DFT results

PbZn3SeTe3 (Pmm2) by DFT-LDA => volume of the unit cell 235.7 Å³, number of atoms in the cell 8
Ti4TaAl5 (P4/mmm) by r2SCAN meta-GGA => cell volume V (10 atoms) 161.5 Å³
Cu4Zn2SnPbS8 (Pm) by DFT (PBEsol) => unit cell volume (Z = 1) 317.0 Å³
GdTiSbO6 (P312) by r2SCAN meta-GGA => unit cell volume 115.0 Å³, number of atoms in the cell 9
In2GaAlSb4 (Cm) by DFT (PBEsol) => cell volume 508.1 Å³, number of formula units Z 2, volume per atom 31.76 Å³
Na2ZrNbSi2O8(PO4) (Cc) by r2SCAN meta-GGA => unit cell volume 1031 Å³, number of formula units Z 4
TiRu2 (I4/mcm) by DFT (PBEsol) => conventional cell volume 173.9 Å³, number of atoms in the cell 12
SnBiSbTe4 (C2/m) by DFT (PBEsol) => unit-cell volume 873.8 Å³, number of formula units Z 4
Cs2Sn2Br3Cl2I (Amm2) by DFT-LDA => conventional cell volume 731.6 Å³, number of formula units Z 2
Ag (Fm-3m) by PET-OMAD-S (machine-learned potential) => unit cell volume (4 atoms) 66.41 Å³
Cu2CdSiSe2Te2 (Fmm2) by PET-MAD-S 1.6+D3(BJ) (machine-learned potential) => volume of the unit cell 789.6 Å³, number of formula units Z 4
YPd7Cu5 (Imm2) by r2SCAN meta-GGA => unit cell volume (Z = 2) 378.6 Å³, volume per atom 14.56 Å³
ordered Hf0.2Zr0.8Se2 (R-3m) by PET-MAD-S 1.6 (machine-learned potential) => unit-cell volume (hexagonal axes, 45 atoms) 1006 Å³
TaNbO5 (Pmn21) by MACE-MPA-0 (machine-learned potential) => conventional cell volume (Z = 2) 202.2 Å³
hcp Sc (P63/mmc) by PET-OMat-S (machine-learned potential) => conventional cell volume (2 atoms) 49.34 Å³
Sr2H4Se3S (Cm) by r2SCAN+D3(BJ) => cell volume (Z = 2) 474.8 Å³, volume per atom 23.74 Å³
ilmenite-type MgGeO3 by DFT (PBEsol) => unit cell volume (hexagonal axes) 293.3 Å³, number of formula units Z 6
Au3Sb (Pm-3m) by HSE06 hybrid DFT => unit-cell volume (Z = 1) 77.46 Å³
CeOs4B4 (P42/nmc) by DFT (PBE) => cell volume 218.5 Å³, number of atoms in the cell 18
Li3CrO3F (P2/m) by r2SCAN+U => volume of the unit cell 64.16 Å³, number of atoms in the cell 8, volume per atom 8.020 Å³
PbFe2O4 (Ama2) by MACE-MPA-0 (machine-learned potential) (remark: not the ground state) => volume of the unit cell 468.3 Å³, number of formula units Z 4
MgRh2Al (P4/mmm) by PET-OMAD-S (machine-learned potential) => unit cell volume 55.30 Å³, number of atoms in the cell 4
cuprite (Cu2O) by r2SCAN meta-GGA => volume of the conventional unit cell (Z = 2) 76.53 Å³
Ta3TiC4 (Cmmm) by r2SCAN meta-GGA => volume of the unit cell 174.8 Å³, number of formula units Z 2